Calculated properties

Calculations on zirconium-site niobium in Pb3ZrTi2O9 (space group Cm) with r2SCAN with HSE06 band edges yield an Ec − ε(0/+) of 0.62 eV.
With r2SCAN with HSE06 band edges, we obtain for barium-site lanthanum in Ba4TiN4 (space group P-1) (Wyck. 2i, x/a = 0.21, y/b = 0.01, z/c = 0.06) (remark: further charges may be stable) an Ec − ε(0/+) of 0.02 eV.